Computed values

Formula  Symmetry  Method  Remark  Result
I$_6$MoO$_{18}$Rb$_2$  No. 148  DFT (r2SCAN)  -  density 4.97 g/cm³
Fe$_3$GeRh$_4$  No. 123  DFT (r2SCAN)  -  density 10.15 g/cm³; energy relative to the most stable decomposition products 20 meV per atom; atomisation energy per atom 5.26 eV/atom; Fermi-level density of states 0.37 per eV per atom
amorphous TiTaNi (atomic ratio Ti:Ta:Ni = 62:31:7)  -  DFT (r2SCAN)  a learned potential made the glass  density 8.717 g/cm³; average coordination number 12.377; average bond distance 2.902 Å; formation energy E$_f$ 0.085 eV/atom
BiO$_4$Sc  No. 113  DFT (r2SCAN)  -  density 6.80 g/cm³; energy relative to the most stable decomposition products 42 meV per atom; atomisation energy per atom 5.04 eV/atom
Ta2RhZn  P4/mmm  DFT (r2SCAN)  -  density 14.09 g/cm³; energy relative to the most stable decomposition products 158 meV per atom; atomisation energy per atom 5.94 eV/atom; Fermi-level density of states 0.77 per eV per atom
AuBaSr$_4$  No. 15  DFT (r2SCAN)  -  density 3.71 g/cm³
CHf$_4$O  No. 74  DFT (r2SCAN)  -  density 13.08 g/cm³; average nearest-neighbour interatomic distance 2.216 Å; length of lattice vector a 6.762 Å; unit cell dimension b 6.767 Å; length of lattice vector c 8.232 Å; shortest interatomic distance involving Hf 2.213 Å
amorphous Si$_3$Te$_7$  -  r2SCAN+rVV10  a learned potential made the glass  density 4.46 g/cm³
La2Co2Al  C2/c  DFT (r2SCAN)  -  density 6.73 g/cm³; atomisation energy per atom 4.31 eV/atom; Fermi-level density of states 0.69 per eV per atom
OSnTi$_3$  No. 63  DFT (r2SCAN)  -  density 6.24 g/cm³; energy relative to the most stable decomposition products 59 meV per atom; atomisation energy per atom 5.34 eV/atom; Fermi-level density of states 0.69 per eV per atom
Ni$_2$PdV  No. 123  DFT (r2SCAN)  -  density 9.324 g/cm³; average nearest-neighbour interatomic distance 2.576 Å; average bond length from Pd to its 12 closest atoms 2.587 Å; average bond length from Ni to its 12 closest atoms 2.587 Å
amorphous In44Ga28Zn28 oxide  -  r2SCAN+rVV10  a learned potential made the glass  density 6.14 g/cm³
amorphous Al–Hf–O–N (20.8 at.% Al, 20.8 at.% Hf, 29.2 at.% O and 29.2 at.% N)  -  r2SCAN+rVV10  a learned potential made the glass  density 6.93 g/cm³
amorphous Si–Al–Sc–Ti–O–N (16.4 at.% Si, 13 at.% Al, 6.1 at.% Sc, 2.7 at.% Ti, 51.9 at.% O and 9.9 at.% N)  -  a learned potential  -  density 2.886 g/cm³; atomic density 79.609 atoms/nm³; average coordination number of the cations 4.451
Ti5Al2Sn  I4/mmm  DFT (PBEsol)  -  density 5.15 g/cm³; energy relative to the most stable decomposition products 5 meV per atom; Fermi-level density of states 0.99 per eV per atom
Eu$_3$Pt$_4$Ti  No. 123  DFT (PBEsol)  -  density 13.31 g/cm³; average nearest-neighbour interatomic distance 2.901 Å; length of lattice vector a 3.333 Å; length of lattice vector c 14.42 Å; average distance from the Ti site to its 8 nearest neighbors 2.724 Å
Ca2Pd2Zn  Immm  DFT (r2SCAN)  -  density 5.610 g/cm³; average nearest-neighbour interatomic distance 2.751 Å; length of lattice vector a 4.237 Å; unit cell dimension b 5.732 Å; length of lattice vector c 8.736 Å; average distance from the Zn site to its 4 nearest neighbors 2.574 Å
Ag2Cu(SO4)F2  Cm  DFT (r2SCAN)  -  density 5.16 g/cm³; energy relative to the most stable decomposition products 43 meV per atom; atomisation energy per atom 3.74 eV/atom
amorphous Si–P–Ge–O (23 at.% Si, 5.8 at.% P, 3.6 at.% Ge and 67.6 at.% O)  -  r2SCAN+rVV10  a learned potential made the glass  density 2.42 g/cm³
SrThP2  P63/mmc  DFT (r2SCAN)  -  density 5.71 g/cm³; energy relative to the most stable decomposition products 27 meV per atom; atomisation energy per atom 5.23 eV/atom
B$_2$MoNi  No. 62  DFT (r2SCAN)  -  density 7.93 g/cm³; energy relative to the most stable decomposition products 21 meV per atom; atomisation energy per atom 6.06 eV/atom; Fermi-level density of states 0.23 per eV per atom
Sc2GeTe4  Fd-3m  DFT (r2SCAN)  -  density 4.931 g/cm³; average nearest-neighbour interatomic distance 2.865 Å; length of lattice vector a 12.19 Å; average distance from the Te site to its 4 nearest neighbors 2.914 Å
amorphous Si60P24B16 oxide  -  r2SCAN+rVV10  a learned potential made the glass  density 2.314 g/cm³; Young modulus 57.583 GPa; average coordination number of the cations 3.890; average bond distance 1.573 Å; formation energy E$_f$ -2.704 eV/atom
Nb$_5$Ta  No. 164  DFT (r2SCAN)  -  density 9.905 g/cm³; average nearest-neighbour interatomic distance 2.845 Å; length of lattice vector a 4.670 Å; length of lattice vector c 5.729 Å; average bond length from Nb to its 8 closest atoms 2.860 Å